DFT results

CdIn8 (space group I4/mmm) by SevenNet-l3i5 (machine-learned potential) => unit cell volume (18 atoms) 493.9 Å³
TiTe (space group Pnma) by OFR2 => conventional cell volume 168.0 Å³, number of atoms in the cell 8, volume per atom 21.01 Å³